Calculated properties

r2SCAN+rVV10 run on AlO(OH) in Pmn21 finished: volume of the unit cell (8 atoms) = 56.00 Å³, volume per atom = 7.000 Å³
r²SCAN run on Sr2FeTiO6 in I4/m finished: unit-cell volume = 233.4 Å³, number of formula units Z = 2, volume per atom = 11.67 Å³
CHGNet 0.3.0 (machine-learned potential) run on orthorhombic Ge2Si in Imm2 finished: unit cell volume = 272.6 Å³, number of atoms in the cell = 12
PET-OMat-S (machine-learned potential) run on Co3RuAl2 in P4mm finished: cell volume V (6 atoms) = 73.25 Å³, volume per atom = 12.21 Å³
r2SCANh run on rhombohedral CuBS2 in R-3m finished: conventional cell volume (hexagonal axes) = 148.6 Å³, number of formula units Z = 3
r²SCAN run on orthorhombic Er4Ni3Ge in Pmm2 finished: volume of the unit cell = 159.5 Å³, number of atoms in the cell = 8
HSE06 run on tetragonal Mg2BeZn2Te5 in I-4m2 finished: cell volume V (Z = 2) = 586.2 Å³
r2SCAN+D3(BJ)-ATM run on cubic BAs in F-43m finished: unit cell volume = 108.5 Å³, number of atoms in the cell = 8, volume per atom = 13.56 Å³